## Ge3Si5 [I-42m]
r2SCAN+rVV10 results
cell volume V: 335.3 Å³
number of formula units Z: 2

## ZrTi2Pd [P4/mmm]
vdW-DF-C09 results
cell volume V (Z = 1): 68.74 Å³
volume per atom: 17.19 Å³

## C6N6O3 [P6_3/m]
rVV10 results
cell volume V (30 atoms): 383.6 Å³
volume per atom: 12.79 Å³

## YMnIn5 [P4/mmm]
r²SCAN results
cell volume V (7 atoms): 165.8 Å³

## Sc5N4P [I4/m]
GGA-PBE results
cell volume V (20 atoms): 259.8 Å³
volume per atom: 12.99 Å³

## Ca2Mg2CdCuS6 [P31m]
GGA-PBE results
cell volume V: 265.0 Å³
number of formula units Z: 1

## C15 TaCo2 [Fd-3m]
revTPSS results
cell volume V: 294.0 Å³
number of formula units Z: 8

## InGaCdO4 [R3m]
LDA results
cell volume V (hexagonal axes): 263.3 Å³
number of atoms in the cell: 21

## Nd3HgHf3SbO14 [P3_121]
r²SCAN results
cell volume V: 899.6 Å³
number of formula units Z: 3

## TiVW [P3m1]
GGA-PBEsol results
cell volume V (Z = 1): 44.51 Å³

## GeSi2O6 [C2]
MACE-MPA-0 (machine-learned potential) results
cell volume V (18 atoms): 244.8 Å³

## Zr7Sn [I4/mmm]
LDA results
cell volume V: 342.2 Å³
number of formula units Z: 2

## Al3BP3Sb [Pmm2]
r2SCAN+D3(BJ) results
cell volume V (16 atoms): 317.3 Å³

## ScCoSi2 [Cmcm]
r²SCAN results
cell volume V (Z = 4): 236.0 Å³

## LaPtP [I4_1md]
r²SCAN results
cell volume V (Z = 4): 254.8 Å³

## CuMg2AlSe4 [Pmn2_1]
r2SCAN+rVV10 results
cell volume V (16 atoms): 378.9 Å³
volume per atom: 23.68 Å³